Simulation summary

Calculations on Gd2Ni7 (R-3m) with r2SCAN meta-GGA yield an absorption of a small sphere in water (400 to 700 nm) of 15 μm²/μm³ and an absorption of a small sphere in water (700 to 1350 nm) of 4.1 μm²/μm³.